With r²SCAN+rVV10, we obtain for the (112) surface of AgMg2AlS4 in I-42m a surface energy γ of 0.88 J/m².
With r²SCAN+rVV10, we obtain for ordered Ga0.5Al0.5P(112) surface in P-4m2 a surface energy γ of 1.12 J/m².